Simulation summary

| Formula | Space group | Method | Remark | Result |
|---|---|---|---|---|
| WTiCo8Al2 | P3m1 | DFT-r2SCAN | doubtful | volume of the unit cell 145.3 Å³; number of formula units Z 1 |
| VFe2Pd4Pt2 intermetallic | C2/m, #12 | MACE-MPA-0 (machine-learned potential) | - | volume of the unit cell 261.1 Å³; number of formula units Z 2 |
| lead cadmium chloride PbCdCl4 | P4/mmm, #123 | DFT (LDA) | - | volume of the unit cell 145.2 Å³; number of formula units Z 1 |
| terbium diboride | P6/mmm, #191 | optB88-vdW | - | volume of the unit cell 36.90 Å³; number of formula units Z 1 |
| Al2GeSb2SnTe8 | Pm, #6 | rev-vdW-DF2 | - | volume of the unit cell 415.9 Å³; number of formula units Z 1; volume per atom 29.71 Å³ |
| RuNi intermetallic | P4/mmm, #123 | SevenNet-l3i5 (machine-learned potential) | - | volume of the unit cell (2 atoms) 24.68 Å³; volume per atom 12.34 Å³ |
| Al3As2BiGaSb | Cm, #8 | DFT-HSE06 | - | volume of the unit cell (Z = 2) 424.8 Å³; volume per atom 26.55 Å³ |
| silver indium tin antimonide Ag4InSn3Sb4 | Pm, #6 | PET-OMAD-S (machine-learned potential) | - | volume of the unit cell (Z = 1) 276.4 Å³; volume per atom 23.03 Å³ |
| Sc3AlN4 | C2/m | PET-MAD-S 1.6 (machine-learned potential) | - | volume of the unit cell 169.0 Å³; number of formula units Z 2; volume per atom 10.56 Å³ |
| Cs4H4SSe2Te | Cm, #8 | DFT-PBEsol | - | volume of the unit cell (Z = 2) 791.0 Å³ |
| lithium manganese germanide LiMn2Ge | Cmcm, #63 | DFT-r2SCAN | - | volume of the unit cell 228.6 Å³; number of formula units Z 4 |
| Nb6IrPd intermetallic | I4/mmm, #139 | DFT-r2SCAN | - | volume of the unit cell (16 atoms) 274.2 Å³ |
| CdLi2S4Si | I-42m, #121 | r²SCAN+rVV10 | - | volume of the unit cell (Z = 2) 322.9 Å³ |
| manganese arsenide Mn3As2 | P-3m1, #164 | DFT-r2SCAN | - | volume of the unit cell (Z = 1) 92.95 Å³ |
| strontium copper oxide SrCu2O4 | I41/a, #88 | r²SCAN+D3(BJ) | - | volume of the unit cell (28 atoms) 331.1 Å³ |
| Cd5ZnSe6 | P31m | PET-MAD-S 1.6 (machine-learned potential) | - | volume of the unit cell (12 atoms) 332.5 Å³ |
| Cd3ZnS3Te | Pm | MACE-MPA-0+D3(BJ) (machine-learned potential) | - | volume of the unit cell 207.3 Å³; number of atoms in the cell 8 |
| Co2CuAl intermetallic | P-6m2, #187 | MACE-MPA-0 (machine-learned potential) | - | volume of the unit cell 46.96 Å³; number of atoms in the cell 4 |
| potassium iodate | P1, #1 | SevenNet-0 (machine-learned potential) | doubtful | volume of the unit cell 374.2 Å³; number of atoms in the cell 20 |
| V5Cr4Ru | P4/mmm | DFT-r2SCAN | - | volume of the unit cell (10 atoms) 128.0 Å³ |
| gold tantalum niobium sulfide Au6TaNbS8 | P-4m2, #115 | BLYP | - | volume of the unit cell 477.4 Å³; number of formula units Z 1 |
| AsAuSb | P213, #198 | PBEsol+SOC | - | volume of the unit cell (Z = 4) 265.8 Å³ |
| zinc aluminum oxide Zn3AlO4 | I-42m, #121 | DFT-r2SCAN | - | volume of the unit cell 188.8 Å³; number of atoms in the cell 16; volume per atom 11.80 Å³ |
| Ge3SeTe2 | C2/m | DFT-r2SCAN | - | volume of the unit cell (24 atoms) 601.2 Å³ |
| CsY3Zr5N9 | P3m1 | r²SCAN+rVV10 | - | volume of the unit cell (Z = 1) 249.8 Å³ |
| magnesium mercury tin phosphide MgHgSn2P4 | I-4, #82 | MS-PBEl | - | volume of the unit cell 409.4 Å³; number of formula units Z 2 |
| HoMnPS | P21/m, #11 | r²SCAN+rVV10 | - | volume of the unit cell 351.8 Å³; number of atoms in the cell 16 |
| N2OSiTi | Cc, #9 | DFT-PBEsol | - | volume of the unit cell 282.3 Å³; number of atoms in the cell 20 |
| V6GaPt intermetallic | Pm-3, #200 | MACE-MPA-0 (machine-learned potential) | - | volume of the unit cell 110.3 Å³; number of atoms in the cell 8; volume per atom 13.79 Å³ |
| I2TaTe2 | P-1, #2 | r²SCAN+rVV10 | - | volume of the unit cell (10 atoms) 333.2 Å³ |
| rubidium chromium vanadium sulfide RbCrVS3 | P21/m, #11 | DFT-r2SCAN | - | volume of the unit cell (Z = 2) 261.0 Å³; volume per atom 21.75 Å³ |
| Cs2NpO2S2 | C2/m | r²SCAN+rVV10 | - | volume of the unit cell (Z = 2) 374.5 Å³; volume per atom 26.75 Å³ |